Calculated properties

Within DFT (r2SCAN), NaErO2 (R-3m) (at 600 K) is found to have a lattice thermal conductivity (a) of 5.9 W/(m K), a lattice thermal conductivity (b) of 5.9 W/(m K) and a lattice thermal conductivity (c) of 2.1 W/(m K).
AgHg2AlTe4 (I-42m) (at 3 GPa) was studied in DFT (r2SCAN) (remark: without LO-TO splitting), where its highest zone-center phonon frequency equals 320 cm-1.
PuGe (Pnma) (+0.5% biaxial strain in the (100) plane) was studied in DFT-PBEsol, where its net magnetic moment equals 2.91 μB/atom.
Within DFT (r2SCAN), tetragonal Rh₂TiAl (I4/mmm) is found to have a plasma frequency of 4.38 eV, a rms Fermi velocity of 5.74 ×10⁵ m/s, a resistivity times mean free path of 14.8 ×10⁻¹⁶ Ω m², a lowest plasma frequency of 1.65 eV, a highest plasma frequency of 7.22 eV and a resistivity times mean free path along best axis of 5.59 ×10⁻¹⁶ Ω m².
Within DFT (r2SCAN), Mg6Pt5Cu (P2/m) is found to have an electrons per atom (filled shells, Pt 5d) of 9.4, a band centre from the Fermi level (filled shells, Pt 5d) of -3.43 eV, an electrons per atom (filled shells, Cu 3d) of 9.8 and a band centre from the Fermi level (filled shells, Cu 3d) of -3.06 eV.
P63mc CuI(10-10) on P-4m2 InGaSb2(100) [zincblende (110)] was studied in r2SCAN+rVV10, where its work of separation equals 0.25 J/m², its shortest distance across equals 2.52 Å and its interface dipole equals 0.67 eV.
Within DFT-PBEsol, rhombohedral TaNb₂Co₈Al (R3m) (+0.5% uniaxial strain along [0001]) is found to have a volume of 12.0 Å³/atom.
trigonal Ag₄PtAu (P-3m1) (3 + 3 superlattice) was studied in PET-MAD-S 1.6 (machine-learned potential), where its volume equals 17.0 Å³/atom.
Within hybrid DFT (HSE06), tetragonal SrMnPb (P4/nmm) (remark: not the ground state) is found to have a calculated band gap of 0.00 eV.
Within r2SCAN+rVV10, C11H17N5S2 (P-1) is found to have an elastic constant (C11) of 18.3 GPa, an elastic constant (C12) of 8.6 GPa, an elastic constant (C13) of 9.8 GPa, an elastic constant (C22) of 24.4 GPa, an elastic constant (C23) of 9.6 GPa and an elastic constant (C33) of 15.6 GPa.
An O vacancy defect in tetragonal WO₃ (P-42₁m) (site 4e at 0.24 0.74 0.51) was studied in r2SCAN with HSE06 band edges (remark: further charges may be stable; The perfect crystal gains by a distortion that a defect or a carrier set off in another calculation, so it is probably unstable at 0 K, and these numbers are for the undistorted form), where its transition level below conduction band (+2/+1) equals 0.04 eV and its transition level below conduction band (+1/0) equals 0.01 eV.
Within r2SCAN+rVV10, orthorhombic CaSn₄Te₅ (Immm) is found to have a mean electron effective mass of 0.14 m_e.
orthorhombic Sr₂MgAl₂ (Immm) was studied in DFT (r2SCAN), where its mean Bader basin volume (Sr) equals 23.3 Å³, its mean Bader basin volume (Mg) equals 15.1 Å³ and its mean Bader basin volume (Al) equals 44.9 Å³.
CoSb₃ skutterudite was studied in r2SCAN+D4, where its longitudinal speed of sound equals 4.91 km/s, its transverse speed of sound equals 2.96 km/s and its Debye temperature equals 342 K. When CoSb3 (Im-3) is measured, the longitudinal speed of sound is 4590 m/s (skutterudite), the transverse speed of sound is 2.8 km/s (skutterudite, 298 K, 95% dense) and the Debye temperature is 307 K (skutterudite).
tetragonal CaMnF₄ (P4/nbm) was studied in r2SCAN+U, where its field gradient Vzz (Ca) equals 0.36 ×10²¹ V/m², its field gradient's asymmetry (Ca) equals 0.00, its quadrupole coupling size (Ca) equals 0.356 MHz, its highest NQR line (Ca) equals 0.076 MHz, its field gradient Vzz (Mn) equals -2.02 ×10²¹ V/m² and its field gradient's asymmetry (Mn) equals 0.00.
MnNiRuSn (F-43m) was studied in DFT (r2SCAN), where its log moment slope with log volume equals 0.23 and its hydrostatic bulk modulus equals 176 GPa.